DFT results

At the HSE06 level, Zr₂Zn₃ in Fdd2, no. 43 shows a theoretical band gap of 0.00 eV.

According to r²SCAN, Ti₄SnSiC₂ in P6̄m2, no. 187 has a mean Bader charge (Ti) of 1.52 e, a mean Bader charge (Sn) of -0.87 e, a mean Bader charge (Si) of -1.09 e and a mean Bader charge (C) of -2.05 e.